r2SCAN predicts that the HfW2–ZnTe (001) interface has an interface energy per unit area of 0.93 J m⁻². HSE06 gives interstitial H in Al2O3 (space group Pna21) a (1+/1−) CTL above the VBM of 4.88 eV and a (1+/1−) CTL below the CBM of 2.12 eV. r2SCAN predicts that PdTi4S8 (space group C2/m) has an elastic modulus c11 of 156 GPa, an elastic modulus c12 of 41.5 GPa, an elastic modulus c13 of 28.7 GPa, an elastic modulus c22 of 156 GPa, an elastic modulus c23 of 32.1 GPa and an elastic modulus c33 of 84.8 GPa. TM gives SnTiGe2Te2 (space group P4mm, no. 99) a mean atomic volume of 21.6 Å^3/atom. r2SCAN predicts that Rh2PdSi (space group P4/mmm) has an electronic density of states at the Fermi level N(E_F) of 0.72 per eV per atom. r2SCAN predicts that La3Mg3IrPt2 (space group P-62m, no. 189) has a bare Drude plasma energy of 3.03 eV, a lowest unscreened intraband plasma energy over electric-field directions of 2.73 eV, a lowest plasmon energy ħω_pl of 12.08 eV, a quasi-static Q_LSPR (−ε_1/ε_2) at 633 nm of 0.52, a solar absorptance α_s (opaque) of 40 % and a fraction of daylight transmitted by a 10-nm-thick film of 38 %. HSE06 + SOC predicts that holes in Zn2Ge3O8 (space group C2/m, no. 12) has a largest ratio of power factor to scattering time at room temperature of 12 ×10¹⁰ W/(m K² s), a largest ratio of power factor to scattering time at 600 K of 23 ×10¹⁰ W/(m K² s) and a largest ratio of power factor to scattering time at 900 K of 30 ×10¹⁰ W/(m K² s). PET-MAD-S 1.6 (machine-learned potential) gives CaCuBi (space group F-43m, no. 216) a formation energy of -0.57 eV per atom. r2SCAN + SOC gives holes in NdCuOTe (space group P4/nmm) a thermoelectric power at 900 K and a carrier density of 1e+18 cm⁻³ of 645 μV K⁻¹, a thermoelectric power at 900 K and a carrier density of 1e+19 cm⁻³ of 449 μV K⁻¹, a thermoelectric power at 900 K and a carrier density of 1e+20 cm⁻³ of 261 μV K⁻¹ and a thermoelectric power at 900 K and a carrier density of 1e+21 cm⁻³ of 114 μV K⁻¹. r2SCAN+U+rVV10 gives Li2CaMoCl8 (space group P-1, no. 2) a calculated minimum direct band gap of 1.40 eV. PBEsol gives Be4Se3O (space group P-43m) an effective mass of electrons of 0.37 m0. r2SCAN+rVV10 predicts that B1 hafnium nitride has a ρλ of 6.5 10⁻¹⁶ Ω m², a ρ × λ (best axis) of 6.5 10⁻¹⁶ Ω m², a worst-axis ρλ product of 6.5 10⁻¹⁶ Ω m² and a spin polarization of the current (negative for minority spin) of 0.00 %.